DFT results

At the r2SCAN+rVV10 level, monoclinic La6SiSb2S3 (C2/m) shows a formation energy of -1.84 eV per atom. According to DFT (r2SCAN), monoclinic Ho2Ta3Ge4 (P21/c) has a volume of 18.4 Å³ per atom. According to r2SCAN+rVV10 and r2SCAN, monoclinic Y2Ag2Te3S (Cm) has an elastic constant (C11) of 104 GPa, an elastic constant (C12) of 20.7 GPa, an elastic constant (C13) of 38.0 GPa, an elastic constant (C22) of 96.4 GPa, an elastic constant (C23) of 45.4 GPa and an elastic constant (C33) of 72.8 GPa. According to r2SCAN+U, Na2Cr(AsO4)(CO3) (P21/m) has an electron density of states mass of 3.2 m_e, an effective density of conduction states at 300 K of 1.5e+20 per cm³, a distance to the next conduction band of its spin of 0.08 eV, a hole mass of 31 m_e, a hole density of states mass of 21 m_e and an effective density of valence states at 300 K of 2.4e+21 per cm³. At the DFT (r2SCAN) level, hexagonal BaRh2In9 (P6/mmm) shows a plasma frequency of 2.98 eV, a rms Fermi velocity of 6.85 ×10⁵ m/s, a resistivity times mean free path of 40.8 ×10⁻¹⁶ Ω m², a lowest plasma frequency of 2.70 eV, a highest plasma frequency of 3.47 eV and a resistivity times mean free path along best axis of 31.8 ×10⁻¹⁶ Ω m². According to DFT (r2SCAN), SrSeF6 (R-3m) (remark: has imaginary modes) has an electronic permittivity of 2.74, a refractive index of 1.65, a birefringence of 0.075, a reflectance below the gap of 0.061, an electronic polarisability of 9.44 Å³ per formula unit and a highest polar longitudinal frequency of 542 cm-1. According to r2SCAN with HSE06 band edges, Se incorporated on the Cl sublattice (Se_Cl) in monoclinic Hg2P3Cl (C2/c) (in the growth that favours it most) has a formation energy with Fermi level in mid gap of 0.61 eV. According to PBEsol+DMFT, Na incorporated on the Sr sublattice (Na_Sr) in monoclinic LiSr2RuO6 (P21/c) (1 in 8) has a largest lasting moment of a d shell in the paramagnet of 0.354 μB and a largest instantaneous moment of a d shell of 1.725 μB. According to hybrid DFT (HSE06), Ruddlesden-Popper Ba2SnO4 (I4/mmm) has a theoretical least direct gap of 4.72 eV, a theoretical band gap with spin-orbit coupling of 4.37 eV and a theoretical least direct gap with spin-orbit coupling of 4.69 eV. At the DFT (r2SCAN) level, a configurationally random alloy of Mg0.246Ca0.754O (Fm-3m) shows a formation energy of -3.08 eV per atom. At the PET-OMAD-S (machine-learned potential) level, hexagonal YRuGa (P-6m2) shows a formation energy of -0.45 eV per atom. According to r2SCAN+U, Fe4O3F5 (Cmcm) (at 300 K) has a frequency below which heat is carried (50%) of 88 cm-1 and a frequency below which heat is carried (90%) of 214 cm-1. At the DFT (r2SCAN) level, tetragonal YPtIn5 (P4/mmm) shows a volume of 23.3 Å³ per atom. At the r2SCAN+rVV10 level, rhombohedral BaPb8As6 (R-3) shows a volume of 30.3 Å³ per atom. At the RS-DDH level, AlB3N4 (Cm) (+0.8% uniaxial strain along [100]) shows a theoretical band gap of 4.28 eV. At the r2SCAN+rVV10 level, rhombohedral CsGdTe2 (R-3m) shows a theoretical least direct gap of 1.69 eV and a theoretical band gap with spin-orbit coupling of 1.32 eV. According to DFT (r2SCAN), orthorhombic CeRu2CP (Cmcm) has a field gradient Vzz (Ru) of 3.02 ×10²¹ V/m², a field gradient's asymmetry (Ru) of 0.91, a quadrupole coupling size (Ru) of 33.6 MHz, a highest NQR line (Ru) of 9.02 MHz, a field gradient Vzz (C) of -2.67 ×10²¹ V/m² and a field gradient's asymmetry (C) of 0.36. At the DFT (r2SCAN) level, DyRh3B (Pm-3m) shows a shear modulus of 94.3 GPa, a Young's modulus of 244 GPa, a Poisson ratio of 0.29, a density of 11.1 g/cm³, a hydrostatic bulk modulus of 197 GPa and a universal anisotropy index of 0.33. At the DFT (r2SCAN) level, Be diffusing interstitially in zinc oxide (ZnO) (wurtzite, charge state +2) (remark: this method missed its lab check) shows a migration barrier (within the (0 0 1) plane) of 0.73 eV. According to r2SCAN+rVV10, triclinic C13H12FNO4 (P-1) has an energy above hull of 234 meV/atom, a cohesive energy of 5.05 eV/atom and a density of 1.54 g/cm³. According to DFT (r2SCAN), orthorhombic LiVO2(TeO3) (P212121) (at 300 K) has a frequency below which heat is carried in 100 nm grains (50%) of 46 cm-1 and a frequency below which heat is carried in 100 nm grains (90%) of 283 cm-1. According to hybrid DFT (HSE06), trigonal Cs2ThI6(0001) surface (P-3m1) (6.8 Å film) has a surface energy of 0.02 J/m². At the HSE06 with spin–orbit coupling level, holes in Mg2HfTiN4 (P2/m) shows a Seebeck coefficient at 600 K (doping 1e+18 per cm³) of 608 μV/K, a Seebeck coefficient at 600 K (doping 1e+19 per cm³) of 412 μV/K, a Seebeck coefficient at 600 K (doping 1e+20 per cm³) of 237 μV/K and a Seebeck coefficient at 600 K (doping 1e+21 per cm³) of 117 μV/K. At the DFT (r2SCAN) level, orthorhombic RbBe4(BO3)3 (Pnma) shows an electron effective mass of 0.58 electron masses.